Computed values

DD-r2SCANH with spin-orbit coupling run on CdCa2P2 in Cmc21, no. 36 finished: DD-r2SCANH minimum direct gap minus fundamental gap = 0.08 eV
DD-r2SCANH with spin-orbit coupling run on RhCuRb2Cl6 in Fm-3m, no. 225 finished: DD-r2SCANH minimum direct gap minus fundamental gap = 0.52 eV
DD-r2SCANH with spin-orbit coupling run on RbHSe in R3m, no. 160 finished: DD-r2SCANH minimum direct gap minus fundamental gap = 0.00 eV
DD-r2SCANH with spin-orbit coupling run on K2MgSnS4 in P2/m finished: DD-r2SCANH minimum direct gap minus fundamental gap = 0.02 eV
DD-r2SCANH run on MgCl2O4 in C2, no. 5 finished: DD-r2SCANH minimum direct gap minus fundamental gap = 0.02 eV
DD-r2SCANH run on BC2N in Pm, no. 6 finished: DD-r2SCANH minimum direct gap minus fundamental gap = 0.55 eV